Computed values

FeCo2Ni3 (P21/m) by r2SCAN + spin-orbit coupling → anisotropy constant K 1.18 MJ/m³, MAE 0.080 meV per magnetic atom, magnetic anisotropy field HK 1.9 T, magnetic hardness parameter 0.77, theoretical maximum energy product 491 kJ/m³, spin magnetization 1.57 T
MgZrCoPt (F4̄3m) by r2SCAN + spin-orbit coupling → anisotropy constant K -2.59 MJ/m³, MAE -1.1 meV per magnetic atom
Hf₃Fe₂Co (P4/mmm) by r2SCAN + spin-orbit coupling → anisotropy constant K 1.58 MJ/m³, MAE 0.31 meV per magnetic atom
Ta2FeCoRh2Zn2 (P-4m2) by r2SCAN + spin-orbit coupling → anisotropy constant K -1.28 MJ/m³, MAE -0.44 meV per magnetic atom
KCrF3 (C2/m) by r2SCAN + spin-orbit coupling → anisotropy constant K 0.015 MJ/m³, MAE 0.0069 meV per magnetic atom
Zr₄Co₃Ir (Pmmm) by r2SCAN + spin-orbit coupling → anisotropy constant K 1.09 MJ/m³, MAE 0.31 meV per magnetic atom, magnetic anisotropy field HK 8.4 T, magnetic hardness parameter 3.59, theoretical maximum energy product 21 kJ/m³, spin magnetization 0.33 T
Fr2LiMn3F12 (R-3) by r2SCAN + spin-orbit coupling → anisotropy constant K -0.75 MJ/m³, MAE -0.44 meV per magnetic atom, spin magnetization 0.50 T
W₂Fe₃Ir₄ (C2/m) by r2SCAN + spin-orbit coupling → anisotropy constant K 2.53 MJ/m³, MAE 0.66 meV per magnetic atom, magnetic anisotropy field HK 8.3 T, magnetic hardness parameter 2.32, theoretical maximum energy product 118 kJ/m³, spin magnetization 0.77 T
LaNi₄Rh (Cmmm) by r2SCAN + spin-orbit coupling → anisotropy constant K 0.54 MJ/m³, MAE 0.060 meV per magnetic atom, magnetic anisotropy field HK 4.7 T, magnetic hardness parameter 2.84, theoretical maximum energy product 17 kJ/m³, spin magnetization 0.29 T
LiTlMnCl6 (P312) by r2SCAN + spin-orbit coupling → anisotropy constant K -0.060 MJ/m³, MAE -0.075 meV per magnetic atom
MnZnSn₄ (I4/mcm) by r2SCAN + spin-orbit coupling → anisotropy constant K 0.62 MJ/m³, MAE 0.52 meV per magnetic atom
CaMnO₂ (P4/mmm) by r2SCAN + spin-orbit coupling → anisotropy constant K 0.29 MJ/m³, MAE 0.089 meV per magnetic atom